First-principles data

formula, symmetry, method, remark, result
BaNiInO₄, "P2/m, monoclinic", r²SCAN+U, -, magnetic moment per formula unit 0.00 μB
CoPt, "Pm-3m, cubic", SCAN, another spin order may be lower, net moment m per formula unit 2.41 μ_B
Mn2As, P-62m, LAK, another spin order may be lower, total magnetic moment per formula unit 6.46 μB
Fe₅Ni₆Al, "Immm, orthorhombic", HSE06, another spin order may be lower, magnetic moment per formula unit 18.84 μB
cubic trivanadium silicide, -, B3LYP, -, net moment 0.4 μB/formula unit
Ti₄NbCo, "P4/mmm, tetragonal", HSEsol, -, total spin moment 0.59 μB/formula unit
Sc₂RhBi, "Fm-3m, cubic", r2SCAN, -, total magnetic moment per formula unit 0.00 μB
tetraphosphorus hexaoxide, "P2₁/m, monoclinic", r²SCAN+D4, -, net moment m per formula unit 0.00 μ_B
manganese germanium diphosphide chalcopyrite, -, vdW-DF-cx, in its own antiferromagnetic order, net magnetic moment 0.00 μB per formula unit
Fe₅Pt₄Co, "P4/mmm, tetragonal", HSEsol, another spin order may be lower, magnetic moment per formula unit 20.03 μB
NbSbO₄, "C2/c, monoclinic", HSE06, -, total magnetic moment 0.00 μB per formula unit
brownmillerite-type Sr₂MnGaO₅, -, r2SCAN, -, magnetic moment 0.00 μB/formula unit